DFT results

In3 N2 Sr9 [P-3m1] by r2SCAN -> convex hull distance ΔE_hull 0.0 meV per atom, cohesive energy per atom 2.94 eV per atom, N(EF) 0.12 per eV per atom, bare electronic specific heat coefficient γ 4.1 mJ/(mol K²), ρ 4.19 g/cm3